DFT results

CrB-type YSi (Cmcm), (010) surface, ending in Y over Si / DFT (r2SCAN) / work function 2.32 eV
hexagonal Cr5Si3 (P63/mcm, no. 193), (10-10) surface / DFT (PBEsol) / work function 4.89 eV
tetragonal MnCu3 (I4/mmm, no. 139), (101) surface, outermost layer Mn, subsurface Cu / DFT (r2SCAN) / work function 3.59 eV
orthorhombic Ba2Au2Ge (Immm, no. 71), (010) surface / DFT (r2SCAN) / work function 3.08 eV
trigonal V2Mn4Al3 (P-3m1, no. 164), (11-21) surface / DFT (r2SCAN) / work function 4.26 eV
tetragonal RuIrO4 (I41md, no. 109), (101) surface, outermost layer O, subsurface RuO2, O and Ir / DFT (r2SCAN) / work function 5.97 eV
C15 Laves phase BaPd2, (110) surface, outermost layer Pd, subsurface BaPd / DFT (r2SCAN) / work function 3.31 eV
TaRh3, (111) film, about 11 Å thick, with Pd for the outermost Rh / WC / work function 5.02 eV
cubic Ti6Rh7Al16 (Fm-3m, no. 225), (110) surface, outermost layer Ti2Rh3Al8, subsurface Ti2Al2 / DFT (r2SCAN) / work function 4.53 eV
tetragonal AuSn3Se2 (I4/mmm, no. 139), (101) surface, outermost layer half a layer of Sn, subsurface Se, Sn and Au / r2SCAN+rVV10 / work function 4.40 eV
orthorhombic La5Ge6 (Cmmm, no. 65), (001) surface, outermost layer La3Ge2, subsurface La2Ge4 / DFT (r2SCAN) / work function 3.17 eV
SrPdSb, film, in (11-20) orientation,, about 9 Å thick (on the ordered crystal's own axes), with P for the outermost Sb / BLYP / work function 2.75 eV
cubic Ti4Ir2O (Fd-3m, no. 227), (111) surface, outermost layer 3 Ti, subsurface 3 Ir / DFT (r2SCAN) / work function 2.94 eV
rhombohedral Sc3ON (R-3, no. 148), (01-12) surface / DFT (r2SCAN) / work function 2.92 eV
tetragonal PdSe (P42/m, no. 84), (001) surface, outermost layer half a layer of Pd, subsurface 2 Se / DFT (r2SCAN) / work function 5.25 eV
trigonal Ba2LaFe3O9 (P-3m1, no. 164), (10-11) surface, outermost layer half a layer of FeO2, subsurface O / DFT (r2SCAN) / work function 3.99 eV
Sc2TcSi2 (P4/mbm), (301) surface / DFT (r2SCAN) / work function 3.76 eV
orthorhombic ZnMnCrS4 (Imma, no. 74), (001) surface, outermost layer 2 S, subsurface 2 Mn / DFT (r2SCAN) / work function 5.79 eV
tetragonal Lu5CN4 (P4/nmm, no. 129), (110) surface / DFT (r2SCAN) / work function 3.48 eV
ZrCuGeAs (P4/nmm), (100) surface, 3.7 Å film / r2SCAN+SOC (remark: doubtful) / work function 4.70 eV
cubic MgScRhPd (F-43m, no. 216), (110) surface, 8.9 Å film / vdW-DF3-opt1 / work function 4.20 eV
cubic Cu2TiAl (Fm-3m, no. 225), (111) surface, outermost layer Cu, subsurface Al / DFT (r2SCAN) / work function 3.61 eV
CoPt5, film, in (110) orientation,, about 8 Å thick ({100} on the underlying cubic axes) / DFT (PBEsol) / work function 5.58 eV
Dy4MgCo (F-43m), (110) surface, no spin / DFT (r2SCAN) / work function 3.30 eV